Calculated properties

Formula & Case & Functional & net spin moment at charge 0 [Bohr magnetons] & net spin moment at charge -1 [Bohr magnetons] & net spin moment at charge -2 [Bohr magnetons] & net spin moment at charge -3 [Bohr magnetons] \\
\hline
baddeleyite-type HfO$_{2}$ & W–Mg defect pair ($\mathrm{W_{Hf}}$–$\mathrm{Mg_{Hf}}$) & hybrid DFT (HSE06) & 0 & 1 & 2 & 3 \\